{"compound": "Zr5Ga2Bi", "space_group": "I4/mcm", "method": "DFT-r2SCAN", "ΔE_hull [meV per atom]": 24, "cohesive energy [eV per atom]": 5.11, "total DOS at the Fermi energy [per eV per atom]": 0.91, "bare Sommerfeld coefficient [mJ/(mol K²)]": 17.20, "ρ [g/cm3]": 7.85, "formation energy with SOC [eV per atom]": -0.546}
{"compound": "a-SiN0.754 (mass density 2.510 g cm⁻³)", "method": "r²SCAN+rVV10", "remark": "a learned potential made the glass", "phonon entropy Sph (T = 300 K) [k_B per atom]": 1.56, "phonon zero-point energy [meV per atom]": 93.7}
{"compound": "BaDy2PdO5", "space_group": "#127", "method": "DFT-r2SCAN", "isochoric molar heat capacity at 50 K [J/(mol K)]": 43.2, "isochoric molar heat capacity at 100 K [J/(mol K)]": 100.8, "isochoric molar heat capacity at 200 K [J/(mol K)]": 160.2, "isochoric molar heat capacity at 298 K [J/(mol K)]": 187.2, "isochoric molar heat capacity at 600 K [J/(mol K)]": 213.3, "isochoric molar heat capacity at 1000 K [J/(mol K)]": 220.5}
{"compound": "Y3GaN", "space_group": "#221", "method": "DFT-r2SCAN", "ΔE_hull [meV per atom]": 0.0, "cohesive energy [eV per atom]": 5.12, "total DOS at the Fermi energy [per eV per atom]": 0.37, "bare Sommerfeld coefficient [mJ/(mol K²)]": 4.35, "ρ [g/cm3]": 5.48}
{"compound": "a-Si:H (87.5 at.% Si and 12.5 at.% H, mass density 2.4 g cm⁻³)", "method": "r²SCAN+rVV10", "remark": "a learned potential made the glass", "phonon entropy Sph (T = 300 K) [k_B per atom]": 2.26, "phonon zero-point energy [meV per atom]": 78.1}
{"compound": "Au5AlSn", "space_group": "C2/c", "method": "DFT-r2SCAN", "ΔE_hull [meV per atom]": 91, "cohesive energy [eV per atom]": 3.52, "total DOS at the Fermi energy [per eV per atom]": 0.31, "bare Sommerfeld coefficient [mJ/(mol K²)]": 5.18, "ρ [g/cm3]": 13.64, "formation energy with SOC [eV per atom]": -0.099}
{"compound": "ErS2", "space_group": "P21/c", "method": "DFT-r2SCAN", "phonon entropy Sph(50 K) [J/(mol K)]": 9.3, "phonon entropy Sph(100 K) [J/(mol K)]": 29.7, "phonon entropy Sph(200 K) [J/(mol K)]": 66.0, "phonon entropy Sph(298 K) [J/(mol K)]": 92.1, "phonon entropy Sph(600 K) [J/(mol K)]": 141.9, "phonon entropy Sph(1000 K) [J/(mol K)]": 179.7}
{"compound": "ScIrGa", "space_group": "#189", "method": "DFT-r2SCAN", "ΔE_hull [meV per atom]": 29, "cohesive energy [eV per atom]": 5.58, "total DOS at the Fermi energy [per eV per atom]": 0.59, "bare Sommerfeld coefficient [mJ/(mol K²)]": 4.17, "ρ [g/cm3]": 10.01, "formation energy with SOC [eV per atom]": -0.904}
{"compound": "Sr4P2O", "space_group": "#64", "method": "r²SCAN+rVV10", "phonon entropy Sph(50 K) [J/(mol K)]": 35.7, "phonon entropy Sph(100 K) [J/(mol K)]": 97.3, "phonon entropy Sph(200 K) [J/(mol K)]": 191.1, "phonon entropy Sph(298 K) [J/(mol K)]": 254.1, "phonon entropy Sph(600 K) [J/(mol K)]": 371.7, "phonon entropy Sph(1000 K) [J/(mol K)]": 459.9}
{"compound": "CsClO4", "space_group": "#173", "method": "a learned potential, harmonic, at constant volume, on a structure that the potential relaxed and DFT didn't", "harmonic phonon heat capacity at 298 K calculated with a machine-learned potential [J/(mol K)]": 102.0, "experiment": "CsClO4 (Pnma): heat capacity = 25.71 cal/(mol K) (298 K)"}
{"compound": "AgNiAuO4", "space_group": "Imma", "method": "r²SCAN+U", "isochoric molar heat capacity at 50 K [J/(mol K)]": 30.1, "isochoric molar heat capacity at 100 K [J/(mol K)]": 64.4, "isochoric molar heat capacity at 200 K [J/(mol K)]": 116.2, "isochoric molar heat capacity at 298 K [J/(mol K)]": 142.1, "isochoric molar heat capacity at 600 K [J/(mol K)]": 165.2, "isochoric molar heat capacity at 1000 K [J/(mol K)]": 170.8}
{"compound": "CoBe3", "space_group": "#225", "system": "double counting: fixed, bands: r2scan, kelvin: 600", "method": "r²SCAN+DMFT at 600 K with a fixed double counting", "proportion of states on the magnetic ions at the poorer edge of the DMFT band gap, defined as 0 if the gap is absent or set by a broad band [%]": 0.00, "electronic heat capacity coefficient by DMFT [mJ/(mol K²)]": 4.64}
{"compound": "NbRh3B", "space_group": "#221", "method": "PBEsol+DMFT", "γ [mJ/(mol K²)]": 21.810}
{"compound": "ScIrCo2", "space_group": "#123", "method": "PBEsol+DMFT", "γ [mJ/(mol K²)]": 25.316}
{"compound": "Ba2Au4In3Ge", "space_group": "P-4m2", "method": "DFT-r2SCAN", "ΔE_hull [meV per atom]": 43, "cohesive energy [eV per atom]": 3.48, "total DOS at the Fermi energy [per eV per atom]": 0.55, "bare Sommerfeld coefficient [mJ/(mol K²)]": 13.0, "ρ [g/cm3]": 9.59, "formation energy with SOC [eV per atom]": -0.603}
{"compound": "BaPuAu2Sn2", "space_group": "P-3m1", "method": "DFT-r2SCAN", "ΔE_hull [meV per atom]": 0.0, "cohesive energy [eV per atom]": 3.85, "total DOS at the Fermi energy [per eV per atom]": 0.57, "bare Sommerfeld coefficient [mJ/(mol K²)]": 8.04, "ρ [g/cm3]": 10.1, "formation energy with SOC [eV per atom]": -0.744}